crystal; symmetry; theory; remark; result
tetragonal CsCo2S2; No. 139; r²SCAN; other calculations of this phase find no net moment; net magnetic moment 2.21 μB/formula unit
cubic NbCo4Ag; No. 216; PBEsol+SOC; -; total magnetic moment per formula unit 3.05 Bohr magnetons
monoclinic KCa2PuBr8; No. 10; r2SCAN+rVV10; -; total magnetic moment 5.00 μB/formula unit
orthorhombic UTaCN; No. 62; r²SCAN; -; total magnetic moment per formula unit 0.00 Bohr magnetons